Crystal & Space group & System & Theory & Remark & Result \\
\hline
ZnRbP$_{3}$O$_{9}$ & R32 & - & r2SCAN shifted to the HSE06 gap & - & refractive index for 589 nm light polarised normal to the c axis 1.53; refractive index at 589 nm for light polarized along c 1.51 \\
Al$_{2}$AgPd$_{8}$ & Immm & - & r²SCAN & - & Ag-site V$_{zz}$ 1.16 ×10²¹ V/m²; asymmetry parameter of the electric field gradient at Ag 0.41; Al-site V$_{zz}$ -0.99 ×10²¹ V/m²; asymmetry parameter of the electric field gradient at Al 0.44; Al NQCC (absolute value) 3.50 MHz; highest-frequency Al NQR line 1.01 MHz \\
wurtz-kesterite SnCdAg$_{2}$S$_{4}$ & - & hole transport & r2SCAN with spin–orbit coupling & The undoped crystal's own electrons and holes change the coefficient by 10 μV/K or more up to 10¹⁸ per cm³ at 900 K, and the second set's often at heavier doping and lower temperature too. Those values hang on the gap, and on giving electrons and holes the same relaxation time. r2SCAN usually makes a gap too narrow. HSE06 gives these bands a gap of 1.59 eV & peak thermoelectric power factor per relaxation time at 300 K 10 ×10¹⁰ W/(m K² s); peak thermoelectric power factor per relaxation time at 600 K 24 ×10¹⁰ W/(m K² s); peak thermoelectric power factor per relaxation time at 900 K 33 ×10¹⁰ W/(m K² s) \\
FrAs$_{4}$O$_{6}$Cl & P6/mmm & - & r2SCAN+rVV10 & - & averaged Fr self-IFC 35 N/m; averaged As self-IFC 376 N/m; averaged O self-IFC 240 N/m; averaged Cl self-IFC 15 N/m \\